Computed values

hafnium platinum aluminum silicide Hf3PtAl3Si2 (space group P-62m); DFT (r2SCAN); principal component of the electric field gradient at the hafnium site: -3.82 ×10²¹ V/m²; hafnium electric field gradient (EFG) asymmetry parameter: 0.35; Hf quadrupolar coupling magnitude: 311 MHz; highest NQR transition frequency for Hf: 65.8 MHz; principal component of the electric field gradient at the aluminum site: -1.44 ×10²¹ V/m²; aluminum electric field gradient (EFG) asymmetry parameter: 0.25
Pb5GeSe6 (space group C2/m); r2SCAN+rVV10; principal component of the electric field gradient at the germanium site: 1.07 ×10²¹ V/m²; germanium electric field gradient (EFG) asymmetry parameter: 0.09; Ge quadrupolar coupling magnitude: 5.08 MHz; highest NQR transition frequency for Ge: 0.847 MHz
KNiH9C2O10 (space group P-1); r2SCAN+U; principal component of the electric field gradient at the potassium site: -1.89 ×10²¹ V/m²; potassium electric field gradient (EFG) asymmetry parameter: 0.99; K quadrupolar coupling magnitude: 2.76 MHz; highest NQR transition frequency for K: 1.59 MHz; principal component of the electric field gradient at the nickel site: 0.94 ×10²¹ V/m²; nickel electric field gradient (EFG) asymmetry parameter: 0.77
Zn2OF2 (space group Ibam); DFT (r2SCAN); principal component of the electric field gradient at the zinc site: 5.89 ×10²¹ V/m²; zinc electric field gradient (EFG) asymmetry parameter: 0.48; Zn quadrupolar coupling magnitude: 17.4 MHz; highest NQR transition frequency for Zn: 5.01 MHz; principal component of the electric field gradient at the oxygen site: -2.69 ×10²¹ V/m²; oxygen electric field gradient (EFG) asymmetry parameter: 0.48
TaW (space group Cmmm); DFT (r2SCAN); principal component of the electric field gradient at the tantalum site: 8.13 ×10²¹ V/m²; tantalum electric field gradient (EFG) asymmetry parameter: 0.38; Ta quadrupolar coupling magnitude: 623 MHz; highest NQR transition frequency for Ta: 132 MHz; principal component of the electric field gradient at the tungsten site: -6.39 ×10²¹ V/m²; tungsten electric field gradient (EFG) asymmetry parameter: 0.23
C14H15BrO3 (space group P21); r2SCAN+rVV10; principal component of the electric field gradient at the bromine site: 68.5 ×10²¹ V/m²; bromine electric field gradient (EFG) asymmetry parameter: 0.02; Br quadrupolar coupling magnitude: 512 MHz; highest NQR transition frequency for Br: 256 MHz
sodium silver palladium fluoride NaAgPdF6 (space group P-31c); DFT (r2SCAN); principal component of the electric field gradient at the sodium site: 0.63 ×10²¹ V/m²; sodium electric field gradient (EFG) asymmetry parameter: 0.00; Na quadrupolar coupling magnitude: 1.57 MHz; highest NQR transition frequency for Na: 0.787 MHz; principal component of the electric field gradient at the silver site: -0.06 ×10²¹ V/m²; silver electric field gradient (EFG) asymmetry parameter: 0.00
Y5Rh2Pd intermetallic (space group I4/mcm); DFT (r2SCAN); principal component of the electric field gradient at the rhodium site: -6.93 ×10²¹ V/m²; rhodium electric field gradient (EFG) asymmetry parameter: 0.29; principal component of the electric field gradient at the palladium site: -3.97 ×10²¹ V/m²; palladium electric field gradient (EFG) asymmetry parameter: 0.00; Pd quadrupolar coupling magnitude: 63.4 MHz; highest NQR transition frequency for Pd: 19.0 MHz
LaMgGa (space group Pnma); DFT (r2SCAN); principal component of the electric field gradient at the lanthanum site: 10.4 ×10²¹ V/m²; lanthanum electric field gradient (EFG) asymmetry parameter: 0.07; La quadrupolar coupling magnitude: 51.9 MHz; highest NQR transition frequency for La: 11.1 MHz; principal component of the electric field gradient at the magnesium site: -0.64 ×10²¹ V/m²; magnesium electric field gradient (EFG) asymmetry parameter: 0.75
Ac2ONF (space group P3m1); DFT (r2SCAN); principal component of the electric field gradient at the oxygen site: 1.81 ×10²¹ V/m²; oxygen electric field gradient (EFG) asymmetry parameter: 0.00; O quadrupolar coupling magnitude: 1.12 MHz; highest NQR transition frequency for O: 0.336 MHz; principal component of the electric field gradient at the nitrogen site: 0.46 ×10²¹ V/m²; nitrogen electric field gradient (EFG) asymmetry parameter: 0.00
TbAlTeO6 (space group P312); DFT (r2SCAN); principal component of the electric field gradient at the oxygen site: 10.0 ×10²¹ V/m²; oxygen electric field gradient (EFG) asymmetry parameter: 0.48; O quadrupolar coupling magnitude: 6.20 MHz; highest NQR transition frequency for O: 1.78 MHz
Y2MnCrO6 (space group P21/c); r2SCAN+U; principal component of the electric field gradient at the chromium site: -4.25 ×10²¹ V/m²; chromium electric field gradient (EFG) asymmetry parameter: 0.36; Cr quadrupolar coupling magnitude: 15.4 MHz; highest NQR transition frequency for Cr: 7.87 MHz
TiCuGa (space group Cmcm); DFT (r2SCAN); principal component of the electric field gradient at the titanium site: -1.59 ×10²¹ V/m²; titanium electric field gradient (EFG) asymmetry parameter: 0.54; Ti quadrupolar coupling magnitude: 9.47 MHz; highest NQR transition frequency for Ti: 1.97 MHz; principal component of the electric field gradient at the copper site: -0.85 ×10²¹ V/m²; copper electric field gradient (EFG) asymmetry parameter: 0.71
CaCoRuP2 (space group I-4m2); DFT (r2SCAN); principal component of the electric field gradient at the calcium site: -0.92 ×10²¹ V/m²; calcium electric field gradient (EFG) asymmetry parameter: 0.00; Ca quadrupolar coupling magnitude: 0.910 MHz; highest NQR transition frequency for Ca: 0.195 MHz; principal component of the electric field gradient at the cobalt site: -1.53 ×10²¹ V/m²; cobalt electric field gradient (EFG) asymmetry parameter: 0.00
rhodium vanadium silicide Rh2VSi (space group I4/mmm); DFT (r2SCAN); principal component of the electric field gradient at the rhodium site: 2.12 ×10²¹ V/m²; rhodium electric field gradient (EFG) asymmetry parameter: 0.00; principal component of the electric field gradient at the vanadium site: 1.11 ×10²¹ V/m²; vanadium electric field gradient (EFG) asymmetry parameter: 0.00; V quadrupolar coupling magnitude: 1.40 MHz; highest NQR transition frequency for V: 0.299 MHz
lanthanum gallium silicide La5Ga2Si (space group I4/mcm); DFT (r2SCAN); principal component of the electric field gradient at the gallium site: 3.24 ×10²¹ V/m²; gallium electric field gradient (EFG) asymmetry parameter: 0.93; Ga quadrupolar coupling magnitude: 13.4 MHz; highest NQR transition frequency for Ga: 7.61 MHz; principal component of the electric field gradient at the silicon site: -1.09 ×10²¹ V/m²; silicon electric field gradient (EFG) asymmetry parameter: 0.00
Pd5CuAg4 (space group P4/mmm); DFT (r2SCAN); principal component of the electric field gradient at the copper site: -1.09 ×10²¹ V/m²; copper electric field gradient (EFG) asymmetry parameter: 0.00; Cu quadrupolar coupling magnitude: 5.79 MHz; highest NQR transition frequency for Cu: 2.89 MHz
Ca2LaSn intermetallic (space group P4/mmm); DFT (r2SCAN); principal component of the electric field gradient at the tin site: 8.42 ×10²¹ V/m²; tin electric field gradient (EFG) asymmetry parameter: 0.00
ZrSiAs (space group P4/nmm); DFT (r2SCAN); principal component of the electric field gradient at the zirconium site: 2.11 ×10²¹ V/m²; zirconium electric field gradient (EFG) asymmetry parameter: 0.00; Zr quadrupolar coupling magnitude: 8.97 MHz; highest NQR transition frequency for Zr: 2.69 MHz; principal component of the electric field gradient at the silicon site: -5.41 ×10²¹ V/m²; silicon electric field gradient (EFG) asymmetry parameter: 0.00
Mg3Fe3O8 (space group R-3m); r2SCAN+U; principal component of the electric field gradient at the magnesium site: -0.99 ×10²¹ V/m²; magnesium electric field gradient (EFG) asymmetry parameter: 0.49; Mg quadrupolar coupling magnitude: 4.78 MHz; highest NQR transition frequency for Mg: 1.37 MHz
bismuth indium selenide BiInSe3 (space group Cmc21); r2SCAN+rVV10; principal component of the electric field gradient at the bismuth site: 2.23 ×10²¹ V/m²; bismuth electric field gradient (EFG) asymmetry parameter: 0.82; Bi quadrupolar coupling magnitude: 22.7 MHz; highest NQR transition frequency for Bi: 3.57 MHz; principal component of the electric field gradient at the indium site: 8.21 ×10²¹ V/m²; indium electric field gradient (EFG) asymmetry parameter: 0.30
yttrium copper germanide YCuGe (space group P63/mmc); DFT (r2SCAN); principal component of the electric field gradient at the yttrium site: -1.04 ×10²¹ V/m²; yttrium electric field gradient (EFG) asymmetry parameter: 0.00; principal component of the electric field gradient at the copper site: 6.99 ×10²¹ V/m²; copper electric field gradient (EFG) asymmetry parameter: 0.00; Cu quadrupolar coupling magnitude: 37.2 MHz; highest NQR transition frequency for Cu: 18.6 MHz
ordered Ba0.5Sr0.5O (space group R-3m); DFT (r2SCAN); principal component of the electric field gradient at the barium site: -7.03 ×10²¹ V/m²; barium electric field gradient (EFG) asymmetry parameter: 0.00; Ba quadrupolar coupling magnitude: 40.1 MHz; highest NQR transition frequency for Ba: 20.1 MHz; principal component of the electric field gradient at the strontium site: 2.73 ×10²¹ V/m²; strontium electric field gradient (EFG) asymmetry parameter: 0.00
strontium palladium gallium germanide SrPdGa2Ge (space group Imm2); DFT (r2SCAN); principal component of the electric field gradient at the strontium site: 0.66 ×10²¹ V/m²; strontium electric field gradient (EFG) asymmetry parameter: 0.11; Sr quadrupolar coupling magnitude: 4.90 MHz; highest NQR transition frequency for Sr: 0.816 MHz; principal component of the electric field gradient at the palladium site: 3.37 ×10²¹ V/m²; palladium electric field gradient (EFG) asymmetry parameter: 0.05